[r²SCAN+rVV10] C7H16N2O [P21212]: electron effective mass m* = 1.30 m₀
[r²SCAN+rVV10] C4H7NO2S [P212121]: electron effective mass m* = 5.80 m₀
[PBEsol] Y4Ti3O12 [R-3]: electron effective mass m* = 1.67 m₀
[r²SCAN+D3(BJ)] Ge2H6O2Te [Cmcm]: electron effective mass m* = 0.47 m₀
[r²SCAN+rVV10] Cs2PdBr2F4 [I4/mmm]: electron effective mass m* = 0.26 m₀
[r²SCAN] Na3AuH4 [Pmn21]: electron effective mass m* = 0.60 m₀
[r²SCAN] MgAgCl3 [P21/m]: electron effective mass m* = 0.41 m₀
[PBEsol] Ca2Pb3O8 [C2/m]: electron effective mass m* = 0.34 m₀
[LDA] GaB3N4 [Imm2], under 2 GPa: electron effective mass m* = 0.47 m₀
[HSE06+D3] Se2S [P21], -1.2% biaxial strain in the (001) plane (remark: doubtful): electron effective mass m* = 0.60 m₀
[r²SCAN] Ba2DyNpO6 [C2/m]: electron effective mass m* = 16.00 m₀
[r²SCAN] Er3GaS6 [Cmc21]: electron effective mass m* = 0.89 m₀
[r²SCAN] CsVBr6 [F-43m] (remark: doubtful): electron effective mass m* = 1.87 m₀
[r²SCAN+rVV10] Cs8As2Se [Immm]: electron effective mass m* = 0.36 m₀
[PBEsol] Mg5SnS5Se [Pm]: electron effective mass m* = 0.33 m₀
[PBEsol] ordered BaN3Br0.5Cl0.5 [Pm]: electron effective mass m* = 1.00 m₀
[r²SCAN+rVV10] MnSbS2Cl [Pnma]: electron effective mass m* = 0.55 m₀
[WC] KAsHf2O6 [Amm2], at 6 GPa: electron effective mass m* = 1.10 m₀
[r²SCAN+rVV10] ordered K1.75Na0.25O [Imm2]: electron effective mass m* = 0.40 m₀
[r²SCAN] Sr2HfSnO6 [C2/m]: electron effective mass m* = 0.40 m₀
[TM] NbSeSH [R3m], ε_[11-20] = -4.5%, uniaxial (remark: doubtful): electron effective mass m* = 0.65 m₀
[r²SCAN] ordered RbSe0.75S0.25 [P3m1]: electron effective mass m* = 0.63 m₀
[LDA] Na3LuCl6 [R-3]: electron effective mass m* = 0.39 m₀
[HSE06] zinc sulfide [P3m1], (11-20) biaxial strain, ε = -2.4%: electron effective mass m* = 0.20 m₀; vs observed: unstrained ZnS (phase not stated): electron mass = 0.28 m_e (300 K)
[r²SCAN+rVV10] CuN4O10 [P21/m]: electron effective mass m* = 27.00 m₀
[r²SCAN] Ba5Ga6H2 [P-3c1]: electron effective mass m* = 1.10 m₀
[r²SCAN+U] CsAlVF6 [Imma]: electron effective mass m* = 0.50 m₀
[r²SCAN+rVV10] C14H8CuF4N4O4 [P-1]: electron effective mass m* = 17.00 m₀
[r²SCAN+rVV10] Ag4CuCl5 [R3m]: electron effective mass m* = 0.32 m₀
[r²SCAN] Ce2P3N7 [C2/c]: electron effective mass m* = 19.00 m₀
[r²SCAN+U] CaTi4O8 [C2/m]: electron effective mass m* = 2.10 m₀
[r²SCAN] Sr3PuN4 [Fmm2]: electron effective mass m* = 2.90 m₀